Computed values

formula  space group  method  formation energy [eV/atom]
In12PtPdCa2  I4/mmm  r2SCAN  -0.39